## rhombohedral HgCd2Mg2Te5 (#160)
PET-OMat-S (machine-learned potential) results
frequency of the lowest Γ-point optical mode (negative values denote imaginary frequencies): 18.17 cm⁻¹

## tetragonal WMoB (#125), 2 + 2 superlattice
PET-OMAD-S (machine-learned potential) results
polycrystalline shear modulus in the Voigt-Reuss-Hill approximation: 149.2 GPa
E_Hill: 382.9 GPa
isotropic Poisson ratio (VRH): 0.283
longitudinal sound speed in the polycrystalline material: 6.082 km/s
transverse wave speed cT in a polycrystalline solid: 3.343 km/s
Debye temperature (elastic): 483.9 K

## monoclinic MgCuBiS3 (#11)
r2SCAN results
calculated direct band gap deformation potential ∂Eg,dir/∂ln V: -7.53 eV
bulk modulus of elasticity: 54.7 GPa

## trigonal Pm2TeS2 (#164)
r2SCAN+rVV10 results
splitting of the top two valence bands: 0.26 eV

## orthorhombic AlGaP2S8 (#16)
r2SCAN+rVV10 and r2SCAN results
Fröhlich coupling constant α for holes: 1.34
h⁺ polaron binding energy: 68 meV
mean polar LO phonon energy: 50 meV

## Pd2AuBi4 (R-3m), (10-11) surface, 11.8 Å film
mBEEF results
work function: 4.3 eV

## MgGeF6 (P312)
r2SCAN results
electron effective mass in the ab plane: 0.65 m_e
me*[001]: 0.60 m_e

## tetragonal Ag2CaO4 (#88), point defect Cl(O)
DD-RSH-CAM results
remark: further charges may be stable
(+/0) CTL above the VBM: 2.13 eV
(+/0) CTL below the CBM: 0.84 eV